Within r²SCAN+rVV10, Cs₂GeSe₄ (C2/m, no. 12) (at a temperature of 300 K) is found to have a lattice thermal conductivity within one 100 nm grain (a) of 0.39 W/(m K), a lattice thermal conductivity within one 100 nm grain (b) of 0.50 W/(m K) and a lattice thermal conductivity within one 100 nm grain (c) of 0.36 W/(m K).

Within r²SCAN, BiGeF₇ (P2₁, no. 4) (at a temperature of 300 K) is found to have a lattice thermal conductivity within one 100 nm grain (a) of 1.0 W/(m K), a lattice thermal conductivity within one 100 nm grain (b) of 1.1 W/(m K) and a lattice thermal conductivity within one 100 nm grain (c) of 0.99 W/(m K).

IrS₄ (P2₁/c, no. 14) (at a temperature of 600 K) was studied in r²SCAN+rVV10 (remark: metallic, and in good metals electrons carry most of the heat; the lattice part leaves out scattering by electrons, so may be too high), where its lattice thermal conductivity within one 100 nm grain (a) equals 1.9 W/(m K), its lattice thermal conductivity within one 100 nm grain (b) equals 5.0 W/(m K) and its lattice thermal conductivity within one 100 nm grain (c) equals 6.4 W/(m K).

MoSeS (P3̄m1, no. 164) (at a temperature of 300 K) was studied in r²SCAN+rVV10, where its lattice thermal conductivity within one 100 nm grain (a) equals 28 W/(m K), its lattice thermal conductivity within one 100 nm grain (b) equals 28 W/(m K) and its lattice thermal conductivity within one 100 nm grain (c) equals 0.77 W/(m K).

Dy₂SrO₄ (Pnma, no. 62) (at a temperature of 600 K) was studied in r²SCAN, where its lattice thermal conductivity within one 100 nm grain (a) equals 1.5 W/(m K), its lattice thermal conductivity within one 100 nm grain (b) equals 3.1 W/(m K) and its lattice thermal conductivity within one 100 nm grain (c) equals 1.4 W/(m K).

BiB2O4F (P32) (at 300 K) was studied in r²SCAN, where its lattice thermal conductivity within one 100 nm grain (a) equals 1.5 W/(m K), its lattice thermal conductivity within one 100 nm grain (b) equals 1.5 W/(m K) and its lattice thermal conductivity within one 100 nm grain (c) equals 2.5 W/(m K).

Within r²SCAN, SrPd3O6 (Cmmm) (at 300 K) is found to have a lattice thermal conductivity within one 100 nm grain (a) of 15 W/(m K), a lattice thermal conductivity within one 100 nm grain (b) of 13 W/(m K) and a lattice thermal conductivity within one 100 nm grain (c) of 19 W/(m K).

Within r²SCAN+rVV10, NbSe2Br2 (C2/m) (at 600 K) is found to have a lattice thermal conductivity within one 100 nm grain (a) of 1.5 W/(m K), a lattice thermal conductivity within one 100 nm grain (b) of 2.2 W/(m K) and a lattice thermal conductivity within one 100 nm grain (c) of 0.47 W/(m K).

Within r²SCAN, Ga₃Sr₃Ge₂SbO₁₄ (P321, no. 150) (at a temperature of 600 K) is found to have a lattice thermal conductivity within one 100 nm grain (a) of 1.1 W/(m K), a lattice thermal conductivity within one 100 nm grain (b) of 1.1 W/(m K) and a lattice thermal conductivity within one 100 nm grain (c) of 1.3 W/(m K).

IrInBiO₆ (P3̄1c, no. 163) (at a temperature of 300 K) was studied in r²SCAN, where its lattice thermal conductivity within one 100 nm grain (a) equals 1.6 W/(m K), its lattice thermal conductivity within one 100 nm grain (b) equals 1.6 W/(m K) and its lattice thermal conductivity within one 100 nm grain (c) equals 1.7 W/(m K).

CuErBaS₃ (Cmcm, no. 63) (at a temperature of 600 K) was studied in r²SCAN, where its lattice thermal conductivity within one 100 nm grain (a) equals 1.6 W/(m K), its lattice thermal conductivity within one 100 nm grain (b) equals 0.75 W/(m K) and its lattice thermal conductivity within one 100 nm grain (c) equals 1.1 W/(m K).

Sr₂BN₂I (P2₁/m, no. 11) (at a temperature of 600 K) was studied in r²SCAN, where its lattice thermal conductivity within one 100 nm grain (a) equals 0.63 W/(m K) and its lattice thermal conductivity within one 100 nm grain (c) equals 0.54 W/(m K).